We ran HSE06 hybrid DFT on the (11-1) surface of BaCaCuO3 (C2/m) (ending in Ca over 2 O, from the bulk band edges) and found that its surface ionization energy is 4.09 eV.

We ran r2SCAN meta-GGA on a (100)-oriented surface of CoPSe (Pbca, #61) (top layer PSe, then Co, from the bulk band edges) and found that its surface ionization energy is 5.46 eV.

We ran r2SCAN+U on the (01-12) surface of CaNi4O8 (R-3m) (ending in O over O and 2 Ni, from the bulk band edges) and found that its surface ionization energy is 6.58 eV.

We ran r2SCAN+U on the (101) surface of Th2S3-type Ti2O3 (Pnma) (ending in O over O and TiO, from the bulk band edges) and found that its surface ionization energy is 4.69 eV.

We ran r2SCAN meta-GGA on a (110)-oriented surface of ordered Ge₀.₅Si₀.₅S₂ (I4̄, #82) (top layer S, then SiS₂, from the bulk band edges) and found that its surface ionization energy is 7.08 eV.

When a (110)-oriented surface of luzonite-type Ga₀.₇₅Al₀.₂₅As (top layer Ga₂As₂, then GaAlAs₂, from the bulk band edges) is calculated with r2SCAN meta-GGA, the surface ionization energy is 5.28 eV.

When the (20-1) surface of Ba2MgB2S6 (C2/m) (ending in S over B, from the bulk band edges) is calculated with HSE06 hybrid DFT, the surface ionization energy is 5.98 eV.

When a (100)-oriented surface of MgCd₂S₂Se (Imm2, #44) (10.4 Å thick film) is calculated with mTASK, the surface ionization energy is 6.27 eV.

We ran r2SCAN meta-GGA on a (001)-oriented surface of KEuPdO₃ (C2/m, #12) (top layer K, then O, from the bulk band edges) and found that its surface ionization energy is 2.35 eV.

We ran r2SCAN+rVV10 on the (101) surface of δ-GeS2 (I41/acd) (ending in S over S and Ge, from the bulk band edges) and found that its surface ionization energy is 6.58 eV.

We ran r2SCAN meta-GGA on the (010) surface of NaHF2 (Pnnm) (ending in F over NaH, from the bulk band edges) and found that its surface ionization energy is 9.23 eV.

We ran r2SCAN meta-GGA on the (11-20) surface of CuHPO4 (R-3) (ending in O over PO, O and H, from the bulk band edges) and found that its surface ionization energy is 9.13 eV.

We ran r2SCAN meta-GGA on a (010)-oriented surface of double perovskite Sr₂ScNbO₆ (P2₁/c, #14) (top layer 2 O, then Sr₂ScNbO₂, from the bulk band edges) and found that its surface ionization energy is 6.60 eV.

When the (100) surface of wurtzite-derived Mg2SbN3 (Cmc21) (ending in Mg over N, from the bulk band edges) is calculated with HSE06 hybrid DFT, the surface ionization energy is 5.51 eV.

We ran r2SCAN meta-GGA on the (100) surface of NaH3ZnO3 (P42bc) (10.7 Å film) and found that its surface ionization energy is 5.78 eV.

When a (001)-oriented surface of CaNiCoF₆ (P4₂nm, #102) (top layer 2 F, then Ni, from the bulk band edges) is calculated with HSE06 hybrid DFT, the surface ionization energy is 7.20 eV.